DFT results

We ran Boltzmann equation in r2SCAN+rVV10 on monoclinic silver zinc gallium selenide (AgZnGaSe<sub>3</sub>) (Cm, monoclinic) and found that its relative coherence contribution to the lattice thermal conductivity at 300 K (dispersion-corrected r2SCAN) is 5.62 %, its anisotropy factor κ<sub>lat</sub>(max)/κ<sub>lat</sub>(min) at T = 300 K from the BTE with the r2SCAN meta-GGA is 1.59, its lattice thermal conductivity along the least conductive direction at 300 K (BTE, r2SCAN) is 1.47 W m⁻¹ K⁻¹, its mean fractional phonon linewidth ⟨Γ/ω⟩ at T = 300 K from vdW-corrected r²SCAN is 3.4 % and its average κ<sub>L</sub> at 300 K (BTE, r2SCAN) is 1.84 W m⁻¹ K⁻¹.